Calculated properties

Boltzmann equation in PET-MAD, on a structure that the potential relaxed and DFT didn't run on ZnWS₄ (#82), temperature: 300 finished: mean lattice thermal conductivity at 300 K by the Boltzmann equation in a learned potential = 1.80 W/(m K), lattice thermal conductivity in its best direction at 300 K by the Boltzmann equation in a learned potential = 2.21 W/(m K), lattice thermal conductivity in its worst direction at 300 K by the Boltzmann equation in a learned potential = 1.60 W/(m K), ratio of the best direction's lattice thermal conductivity to the worst's at 300 K by the Boltzmann equation in a learned potential = 1.38, mean lattice thermal conductivity with one isotope of each element at 300 K by the Boltzmann equation in a learned potential = 1.81 W/(m K), mean width of the phonons, as a share of their frequency, at 300 K by the Boltzmann equation in a learned potential = 3.26 %
Boltzmann equation in PET-OMat, on a structure that the potential relaxed and DFT didn't run on Mg₄MnO₅ (#166), temperature: 300, grain: 20 finished: mean lattice thermal conductivity at 300 K by the Boltzmann equation in a learned potential = 15.33 W/(m K), lattice thermal conductivity in its best direction at 300 K by the Boltzmann equation in a learned potential = 17.66 W/(m K), lattice thermal conductivity in its worst direction at 300 K by the Boltzmann equation in a learned potential = 10.67 W/(m K), ratio of the best direction's lattice thermal conductivity to the worst's at 300 K by the Boltzmann equation in a learned potential = 1.66, mean lattice thermal conductivity with one isotope of each element at 300 K by the Boltzmann equation in a learned potential = 16.06 W/(m K), mean width of the phonons, as a share of their frequency, at 300 K by the Boltzmann equation in a learned potential = 1.38 %
Boltzmann equation in PET-MAD, on a structure that the potential relaxed and DFT didn't run on Li₃Hf₄Ni₄In₃Pb (#160), temperature: 300 finished: mean lattice thermal conductivity at 300 K by the Boltzmann equation in a learned potential = 2.81 W/(m K), lattice thermal conductivity in its best direction at 300 K by the Boltzmann equation in a learned potential = 2.86 W/(m K), lattice thermal conductivity in its worst direction at 300 K by the Boltzmann equation in a learned potential = 2.70 W/(m K), ratio of the best direction's lattice thermal conductivity to the worst's at 300 K by the Boltzmann equation in a learned potential = 1.06, mean lattice thermal conductivity with one isotope of each element at 300 K by the Boltzmann equation in a learned potential = 2.82 W/(m K), mean width of the phonons, as a share of their frequency, at 300 K by the Boltzmann equation in a learned potential = 1.43 %
Boltzmann equation in PET-MAD, on a structure that the potential relaxed and DFT didn't run on PbSnO₃ (#148), temperature: 300 finished: mean lattice thermal conductivity at 300 K by the Boltzmann equation in a learned potential = 11.30 W/(m K), mean lattice thermal conductivity with one isotope of each element at 300 K by the Boltzmann equation in a learned potential = 11.38 W/(m K), mean width of the phonons, as a share of their frequency, at 300 K by the Boltzmann equation in a learned potential = 1.31 %, share of the lattice thermal conductivity that is tunnelling between modes at 300 K by the Boltzmann equation in a learned potential = 1.92 %, share of the heat-carrying phonons' scattering that is by four-phonon collisions at 300 K by the Boltzmann equation in a learned potential = 4.9 %, free path beyond which half of the heat is carried at 300 K by the Boltzmann equation in a learned potential = 108.8 nm
Boltzmann equation in PET-MAD, on a structure that the potential relaxed and DFT didn't run on Cs₆GaSb₅ (#59), temperature: 300 finished: mean lattice thermal conductivity at 300 K by the Boltzmann equation in a learned potential = 0.38 W/(m K), lattice thermal conductivity in its best direction at 300 K by the Boltzmann equation in a learned potential = 0.69 W/(m K), lattice thermal conductivity in its worst direction at 300 K by the Boltzmann equation in a learned potential = 0.22 W/(m K), ratio of the best direction's lattice thermal conductivity to the worst's at 300 K by the Boltzmann equation in a learned potential = 3.12, mean lattice thermal conductivity with one isotope of each element at 300 K by the Boltzmann equation in a learned potential = 0.38 W/(m K), mean width of the phonons, as a share of their frequency, at 300 K by the Boltzmann equation in a learned potential = 3.55 %
Boltzmann equation in PET-MAD, on a structure that the potential relaxed and DFT didn't run on Y₂GeO₅ (#11), temperature: 300 finished: mean lattice thermal conductivity at 300 K by the Boltzmann equation in a learned potential = 8.53 W/(m K), lattice thermal conductivity in its best direction at 300 K by the Boltzmann equation in a learned potential = 10.38 W/(m K), lattice thermal conductivity in its worst direction at 300 K by the Boltzmann equation in a learned potential = 5.16 W/(m K), ratio of the best direction's lattice thermal conductivity to the worst's at 300 K by the Boltzmann equation in a learned potential = 2.01, mean lattice thermal conductivity with one isotope of each element at 300 K by the Boltzmann equation in a learned potential = 8.55 W/(m K), mean width of the phonons, as a share of their frequency, at 300 K by the Boltzmann equation in a learned potential = 2.14 %
Boltzmann equation in PET-MAD, on a structure that the potential relaxed and DFT didn't run on Bi₁₀Te₃ (#166), temperature: 300 (remark: without scattering by electrons; metallic, and in good metals electrons carry most of the heat; the lattice part leaves out scattering by electrons, so may be too high) finished: mean lattice thermal conductivity at 300 K by the Boltzmann equation in a learned potential = 1.19 W/(m K), lattice thermal conductivity in its best direction at 300 K by the Boltzmann equation in a learned potential = 1.65 W/(m K), mean lattice thermal conductivity with one isotope of each element at 300 K by the Boltzmann equation in a learned potential = 1.19 W/(m K)
Boltzmann equation in PET-MAD, on a structure that the potential relaxed and DFT didn't run on MgSe (#186), temperature: 300, grain: 20 finished: mean lattice thermal conductivity at 300 K by the Boltzmann equation in a learned potential = 23.15 W/(m K), lattice thermal conductivity in its best direction at 300 K by the Boltzmann equation in a learned potential = 25.67 W/(m K), lattice thermal conductivity in its worst direction at 300 K by the Boltzmann equation in a learned potential = 21.89 W/(m K), ratio of the best direction's lattice thermal conductivity to the worst's at 300 K by the Boltzmann equation in a learned potential = 1.17, mean lattice thermal conductivity with one isotope of each element at 300 K by the Boltzmann equation in a learned potential = 25.35 W/(m K), mean width of the phonons, as a share of their frequency, at 300 K by the Boltzmann equation in a learned potential = 0.74 %